First-principles data

* InGaAsSb (Cc): PBEsol (remark: without LO-TO splitting) highest-frequency Γ mode without LO–TO splitting 246 cm⁻¹
* Rb3AcNb2O8 (P-3m1): r²SCAN (remark: has imaginary modes; without LO-TO splitting) highest-frequency Γ mode without LO–TO splitting 884 cm⁻¹
* CaB4O6F2 (P-1): r²SCAN (remark: without LO-TO splitting) highest-frequency Γ mode without LO–TO splitting 1450 cm⁻¹
* HgNi (Pm-3m), ε_biax = -2.25% in the (001) plane: r²SCAN (remark: without LO-TO splitting) highest-frequency Γ mode without LO–TO splitting 185 cm⁻¹
* Si2I (R-3m): r2SCAN+rVV10 (remark: without LO-TO splitting) highest-frequency Γ mode without LO–TO splitting 499 cm⁻¹
* InGa2Al2As5 (I-4m2): HSE06 (remark: without LO-TO splitting) highest-frequency Γ mode without LO–TO splitting 385 cm⁻¹
* Sr2Se3 (I41md), at 4 GPa: r²SCAN (remark: without LO-TO splitting) highest-frequency Γ mode without LO–TO splitting 258 cm⁻¹
* YPt2Cu (P4/mmm): PET-OMat-S (machine-learned potential) (remark: without LO-TO splitting) highest-frequency Γ mode without LO–TO splitting 200 cm⁻¹
* Mg3MoAs4 (Pmn21): PET-OMAD-S (machine-learned potential) (remark: without LO-TO splitting) highest-frequency Γ mode without LO–TO splitting 315 cm⁻¹
* InAl3AsBi3 (Amm2): PBEsol (remark: without LO-TO splitting) highest-frequency Γ mode without LO–TO splitting 317 cm⁻¹
* LuIn2Ga2N5 (Imm2): PBEsol (remark: without LO-TO splitting) highest-frequency Γ mode without LO–TO splitting 637 cm⁻¹
* TiGeO4 (I-4m2), ε_biax = -3.6% in the (110) plane, all other strains zero: HSE06 (remark: without LO-TO splitting) highest-frequency Γ mode without LO–TO splitting 856 cm⁻¹